With r2SCAN, we obtain for GaS (Pnma) (carriers: holes, per-atom: 0.1) a superconducting temperature with 0.1 holes per atom in r2SCAN of 0.0 K, a superconducting temperature by anisotropic theory with 0.1 holes per atom in r2SCAN of 0.0 K, an electron-phonon coupling λ with 0.1 holes per atom in r2SCAN of 0.24 and a logarithmic mean energy of the phonons that couple with 0.1 holes per atom in r2SCAN of 17.0 meV.
Calculations on TeSe$_{3}$ (P3$_{1}$21) (carriers: holes, per-atom: 0.1) with r2SCAN yield a superconducting temperature with 0.1 holes per atom in r2SCAN of 3.0 K, a superconducting temperature by anisotropic theory with 0.1 holes per atom in r2SCAN of 3.0 K, an electron-phonon coupling λ with 0.1 holes per atom in r2SCAN of 0.79 and a logarithmic mean energy of the phonons that couple with 0.1 holes per atom in r2SCAN of 6.0 meV.